{"compound": "stannite InZn2CuS4", "space_group": "No. 121", "system": "substitutional Al impurity at the Zn site, at the defect's most favorable μ limit", "method": "r2SCAN with HSE06 band edges", "formation energy with the Fermi level at midgap [eV]": 0.15}
{"compound": "Cu6As4S9", "space_group": "P1", "system": "interstitial S, in the growth that favours it most", "method": "r2SCAN with HSE06 band edges", "remark": "further charges may be stable", "formation energy with the Fermi level at midgap [eV]": 1.72}
{"compound": "B4C", "space_group": "Cm", "system": "H on C's site, site 2a at 0.57 0 0.92, in the growth that favours it most", "method": "r2SCAN with HSE06 band edges", "formation energy with the Fermi level at midgap [eV]": 2.05}
{"compound": "AuCa2Sb", "space_group": "No. 225", "system": "interstitial H atom, at the defect's most favorable μ limit", "method": "r2SCAN+rVV10 with HSE06 band edges", "formation energy with the Fermi level at midgap [eV]": 1.36}